* Sc2Co2Cu [P4/mbm]: r²SCAN with spin–orbit coupling orbital moments (spins along c, Sc) -0.003 μB, orbital moments (spins along c, Co) 0.048 μB, orbital moments (spins along a, Sc) -0.003 μB, orbital moments (spins along a, Co) 0.055 μB
* Pb3SnO [Pm-3m, cubic]: mTASK density of states within about 0.4 eV of the Fermi level 0.235 states/eV per atom
* 2H-SnS2: r²SCANh, Reuss's bound, as under hydrostatic pressure bulk modulus 11 GPa [measured: bulk modulus = 27.9 GPa]
* KF3 [P212121]: r²SCAN energy above hull 8 meV/atom, cohesive energy 2.43 eV/atom, density 2.52 g/cm³